Q: What does r²SCAN+U+rVV10 shifted to the HSE06 gap give for Ti$_2$I$_3$Br in Pmn2$_1$, orthorhombic?
A: The refractive index at 589 nm (along a) is 2.27, the refractive index at 589 nm (along b) is 2.21 and the refractive index at 589 nm (along c) is 2.12.

Q: What does r²SCAN+rVV10 shifted to the HSE06 gap give for C13H9Cl2N5O2S in P-1?
A: The refractive index at 589 nm (at 41° from c) is 1.67, the refractive index at 589 nm (at 51° from c) is 1.88 and the refractive index at 589 nm (at 22° from a) is 1.99.

Task: estimate the r²SCAN+rVV10 shifted to the HSE06 gap result for MoO$_2$Cl$_2$·H$_2$O in Pmn2$_1$, orthorhombic.
Answer: refractive index at 589 nm (along a) 2.25, refractive index at 589 nm (along b) 2.14 and refractive index at 589 nm (along c) 1.96

Task: estimate the r²SCAN+rVV10 shifted to the HSE06 gap result for RbKEu$_2$Bi$_2$ in P4mm, tetragonal.
Answer: refractive index at 589 nm (across c) 2.62 and refractive index at 589 nm (along c) 2.63

Task: estimate the r²SCAN+rVV10 shifted to the HSE06 gap result for K2YAcSe4 in P2/m.
Answer: refractive index at 589 nm (perpendicular to the ab plane) 2.25, refractive index at 589 nm (along b) 2.39 and refractive index at 589 nm (along a) 2.41

Task: estimate the r²SCAN shifted to the HSE06 gap result for PbB5O7F3 in Cmc21.
Answer: refractive index at 589 nm (along a) 1.67, refractive index at 589 nm (along b) 1.58 and refractive index at 589 nm (along c) 1.65

Task: estimate the r²SCAN+rVV10 shifted to the HSE06 gap result for Sr$_3$AsBrCl$_2$ in P4/mmm, tetragonal.
Answer: refractive index at 589 nm (across c) 2.25 and refractive index at 589 nm (along c) 2.19

Q: What does r²SCAN+rVV10 shifted to the HSE06 gap give for C$_{14}$H$_{14}$N$_4$O$_2$ in P$\bar{1}$, triclinic?
A: The refractive index at 589 nm (at 37° from b) is 1.68, the refractive index at 589 nm (at 28° from a) is 1.79 and the refractive index at 589 nm (at 38° from c) is 1.94.

Task: estimate the r²SCAN shifted to the HSE06 gap result for Cs$_2$NaBrF$_6$ in I4/mmm, tetragonal.
Answer: refractive index at 589 nm (across c) 1.66 and refractive index at 589 nm (along c) 1.45

Q: What does r²SCAN+rVV10 shifted to the HSE06 gap give for C$_{13}$H$_{12}$O$_2$S$_2$ in P$\bar{1}$, triclinic?
A: The refractive index at 589 nm (at 45° from b) is 1.70, the refractive index at 589 nm (at 29° from c) is 1.88 and the refractive index at 589 nm (at 9° from a) is 1.99.

Q: What does r²SCAN+rVV10 shifted to the HSE06 gap give for CaPu$_2$Cl$_8$ in C2/m, monoclinic?
A: The refractive index at 589 nm (at 38° from c) is 1.77, the refractive index at 589 nm (at 39° from a) is 1.82 and the refractive index at 589 nm (along b) is 1.86.

Task: estimate the r²SCAN shifted to the HSE06 gap result for Cu$_2$MgSnSe$_4$ (copper magnesium tin selenide) in Pmn2$_1$, orthorhombic.
Answer: refractive index at 589 nm (along a) 2.86, refractive index at 589 nm (along b) 3.33 and refractive index at 589 nm (along c) 3.08

Task: estimate the r²SCAN+rVV10 shifted to the HSE06 gap result for CsRbEu$_2$Sb$_2$ in P4mm, tetragonal.
Answer: refractive index at 589 nm (across c) 2.26 and refractive index at 589 nm (along c) 2.42

Task: estimate the r²SCAN+rVV10 shifted to the HSE06 gap result for CaBr$_4$ in P$\bar{1}$, triclinic.
Answer: refractive index at 589 nm (at 27° from c) 1.80, refractive index at 589 nm (at 47° from b) 1.81 and refractive index at 589 nm (at 42° from a) 3.35

Task: estimate the r²SCAN shifted to the HSE06 gap result for Na$_2$AgTcF$_8$ in Cmmm, orthorhombic.
Answer: refractive index at 589 nm (along a) 1.78, refractive index at 589 nm (along b) 1.54 and refractive index at 589 nm (along c) 3.10

Task: estimate the r²SCAN shifted to the HSE06 gap result for Dy$_2$Mo$_3$O$_{10}$(SeO$_3$)$_2$·H$_2$O in P2$_1$/m, monoclinic.
Answer: refractive index at 589 nm (at 4° from a) 2.06, refractive index at 589 nm (along b) 2.17 and refractive index at 589 nm (nearly perpendicular to the ab plane) 2.20